formula  symmetry  functional  real part of the dielectric function at 633 nm  imaginary permittivity ε″ at 633 nm
Ba2LaAg3O6  P4/mmm, tetragonal  DFT-r2SCAN  2.3  1.2
Sc4InGaO  Cmcm, orthorhombic  DFT-r2SCAN  -0.74  17
Li2PaCoH8  P2/m  DFT-r2SCAN  2.8  1.7
Pr2InGe2  P4/mbm  DFT-r2SCAN  3.8  26
YZrZn3  Cmcm, orthorhombic  DFT-r2SCAN  -5.6  12
SrIrCu2  R-3m  DFT-r2SCAN  2.2  16
ordered IrGe0.5Si0.5  P21/m, monoclinic  DFT-r2SCAN  9.8  9.6
ZrCu2Ga2  I4/mmm  DFT-r2SCAN  -0.33  15
Ba2LaSe3  P-3m1, trigonal  r2SCAN+rVV10  1.7  1.5
ScTi5Ir6  Immm, orthorhombic  DFT-r2SCAN  15  31
YIn4  Imma  DFT-r2SCAN  -20  30
Ca2Mg3Pt2  C2/m, monoclinic  DFT-r2SCAN  -13  10
Sc2NiGa8  P4/mmm, tetragonal  DFT-r2SCAN  -0.04  32
HfNbAl6  P4/mmm, tetragonal  DFT-r2SCAN  13  24
L21 Ni2ZrAl  -  DFT-r2SCAN  12  12
ordered Sr0.5Ca0.5Zn2  Imm2, orthorhombic  DFT-r2SCAN  -7.7  22